DFT results

When Ba5 La3 Se8 (No. 166) is calculated with r2SCAN+rVV10, the field gradient Vzz (La) is 1.77 ×10²¹ V/m², the field gradient's asymmetry (La) is 0.72, the quadrupole coupling size (La) is 8.82 MHz and the highest NQR line (La) is 1.79 MHz.